Simulation summary

When Ca₃Pd₆Sn₂ (Im3̄m, cubic) is calculated with r2SCAN (remark: metallic, and in good metals electrons carry most of the heat), the ratio of bulk to shear moduli (K/G) is 2.06, the longitudinal sound velocity is 3.90 km/s, the sound velocity vT (shear mode) is 2.12 km/s, the average elastic wave velocity vm is 2.36 km/s, the ΘD is 255 K and the κ_min is 0.59 W/m-K.

We ran r2SCAN+rVV10 on Na₂TlSbCl₆ (R3, rhombohedral) and found that its ratio of bulk to shear moduli (K/G) is 3.86, its longitudinal sound velocity is 2.80 km/s, its sound velocity vT (shear mode) is 1.23 km/s, its average elastic wave velocity vm is 1.39 km/s, its ΘD is 136 K and its κ_min is 0.32 W/m-K.

When Ti2MoMn3 (P4/mmm) is calculated with r2SCAN (remark: metallic, and in good metals electrons carry most of the heat), the ratio of bulk to shear moduli (K/G) is 1.87, the longitudinal sound velocity is 6.56 km/s, the sound velocity vT (shear mode) is 3.67 km/s, the average elastic wave velocity vm is 4.08 km/s, the ΘD is 515 K and the κ_min is 1.4 W/m-K.

We ran r2SCAN on Y₆MgZn (I4/mmm, tetragonal) (remark: metallic, and in good metals electrons carry most of the heat) and found that its ratio of bulk to shear moduli (K/G) is 1.51, its longitudinal sound velocity is 4.31 km/s, its sound velocity vT (shear mode) is 2.55 km/s, its average elastic wave velocity vm is 2.83 km/s, its ΘD is 273 K and its κ_min is 0.55 W/m-K.

When Ag₆SbAsS₆ (R3, rhombohedral) is calculated with r2SCAN, the ratio of bulk to shear moduli (K/G) is 3.30, the longitudinal sound velocity is 2.84 km/s, the sound velocity vT (shear mode) is 1.32 km/s, the average elastic wave velocity vm is 1.49 km/s, the ΘD is 157 K and the κ_min is 0.38 W/m-K.

We ran r2SCAN on Y₂ZrIn (P4/mmm, tetragonal) (remark: metallic, and in good metals electrons carry most of the heat) and found that its ratio of bulk to shear moduli (K/G) is 1.85, its longitudinal sound velocity is 4.26 km/s, its sound velocity vT (shear mode) is 2.39 km/s, its average elastic wave velocity vm is 2.66 km/s, its ΘD is 262 K and its κ_min is 0.55 W/m-K.

When Mg₂Ni₂RhO₆ (C2/m, monoclinic) is calculated with r2SCAN+U, the ratio of bulk to shear moduli (K/G) is 1.71, the longitudinal sound velocity is 7.03 km/s, the sound velocity vT (shear mode) is 4.03 km/s, the average elastic wave velocity vm is 4.48 km/s, the ΘD is 619 K and the κ_min is 1.8 W/m-K.

We ran r2SCAN on Mg3Ga4Al4 (Immm) (remark: metallic, and in good metals electrons carry most of the heat) and found that its ratio of bulk to shear moduli (K/G) is 5.43, its longitudinal sound velocity is 4.64 km/s, its sound velocity vT (shear mode) is 1.79 km/s, its average elastic wave velocity vm is 2.02 km/s, its ΘD is 228 K and its κ_min is 0.65 W/m-K.

When Sr₂Ag₂In (C2/c, monoclinic) is calculated with r2SCAN (remark: metallic, and in good metals electrons carry most of the heat), the ratio of bulk to shear moduli (K/G) is 2.43, the longitudinal sound velocity is 3.23 km/s, the sound velocity vT (shear mode) is 1.67 km/s, the average elastic wave velocity vm is 1.86 km/s, the ΘD is 182 K and the κ_min is 0.39 W/m-K.

We ran r2SCAN on Cu2SeS3 (Pm) (remark: metallic, and in good metals electrons carry most of the heat) and found that its ratio of bulk to shear moduli (K/G) is 2.61, its longitudinal sound velocity is 5.04 km/s, its sound velocity vT (shear mode) is 2.54 km/s, its average elastic wave velocity vm is 2.85 km/s, its ΘD is 328 K and its κ_min is 0.84 W/m-K.

When Y₆IrTe₅ (C2/m, monoclinic) is calculated with r2SCAN+rVV10 (remark: metallic, and in good metals electrons carry most of the heat), the ratio of bulk to shear moduli (K/G) is 1.66, the longitudinal sound velocity is 3.91 km/s, the sound velocity vT (shear mode) is 2.26 km/s, the average elastic wave velocity vm is 2.51 km/s, the ΘD is 243 K and the κ_min is 0.49 W/m-K.

We ran r2SCAN on Cu₃Te₂Se (Imm2, orthorhombic) (remark: metallic, and in good metals electrons carry most of the heat) and found that its ratio of bulk to shear moduli (K/G) is 6.64, its longitudinal sound velocity is 3.55 km/s, its sound velocity vT (shear mode) is 1.26 km/s, its average elastic wave velocity vm is 1.43 km/s, its ΘD is 149 K and its κ_min is 0.42 W/m-K.